Calculated properties

amorphous SiO2/largely crystalline HfO2 with an oxide layer whose cations are 50% Mo and 50% Ta by r2SCAN (remark: a learned potential made the glass) => Δt (thickness added to the stack) 3.943 Å